| compound | space group | theory | result |
|---|---|---|---|
| tetragonal CuGaSi₂As₄ | I4̄2m, no. 121 | a calculation of effective masses (r²SCAN on HSE06's structure, without spin-orbit coupling) | hole mass in the lightest direction 0.28 mₑ; hole mass in the heaviest direction 0.36 mₑ; holes' distance to the next band at their edge 0.00 eV; electrons' least distance to the next band, among the states near their edge 0.97 eV; holes' least distance to the next band, among the states near their edge 0.00 eV; distance from the electrons' edge to the other spin's 0.00 eV |
| monoclinic Lu₂Br₂Cl | C2/m, no. 12 | a calculation of effective masses (r²SCAN on HSE06+D3's structure, without spin-orbit coupling) | hole mass in the lightest direction 2.96 mₑ; holes' distance to the next band at their edge 0.61 eV; electrons' least distance to the next band, among the states near their edge 0.05 eV; holes' least distance to the next band, among the states near their edge 0.32 eV |
| orthorhombic PtSnS | Pca2₁, no. 29 | a calculation of effective masses (r²SCAN on HSE06's structure, without spin-orbit coupling) | hole mass in the lightest direction 0.31 mₑ; hole mass in the heaviest direction 0.75 mₑ; holes' distance to the next band at their edge 0.73 eV; electrons' least distance to the next band, among the states near their edge 0.26 eV; holes' least distance to the next band, among the states near their edge 0.16 eV |
| InSeBr | R3m | a calculation of effective masses (r²SCAN on HSE06+D3's structure, without spin-orbit coupling) | hole mass in the lightest direction 0.83 mₑ; hole mass in the heaviest direction 19.54 mₑ; holes' distance to the next band at their edge 0.00 eV; electrons' least distance to the next band, among the states near their edge 2.92 eV; holes' least distance to the next band, among the states near their edge 0.00 eV |
| monoclinic Cu2SiS3 | Cc | a calculation of effective masses (r²SCAN on HSE06's structure, without spin-orbit coupling) | hole mass in the lightest direction 0.82 mₑ; hole mass in the heaviest direction 3.70 mₑ; holes' distance to the next band at their edge 0.15 eV; electrons' least distance to the next band, among the states near their edge 0.57 eV; holes' least distance to the next band, among the states near their edge 0.07 eV; distance from the electrons' edge to the other spin's 0.00 eV |
| monoclinic LiSbS₂ | Cc, no. 9 | a calculation of effective masses (r²SCAN on HSE06's structure, without spin-orbit coupling) | hole mass in the lightest direction 0.27 mₑ; hole mass in the heaviest direction 0.57 mₑ; holes' distance to the next band at their edge 0.75 eV; electrons' least distance to the next band, among the states near their edge 1.35 eV; holes' least distance to the next band, among the states near their edge 0.62 eV; mean mass of the heavier carrier in r2SCAN 0.33 mₑ |
| cubic Sr₃PbSe₃S | Pm3̄m, no. 221 | a calculation of effective masses (r²SCAN on HSE06's structure, without spin-orbit coupling) | hole mass in the lightest direction 0.19 mₑ; hole mass in the heaviest direction 0.19 mₑ; holes' distance to the next band at their edge 1.18 eV; electrons' least distance to the next band, among the states near their edge 0.00 eV; holes' least distance to the next band, among the states near their edge 1.06 eV; distance from the electrons' edge to the other spin's 0.00 eV |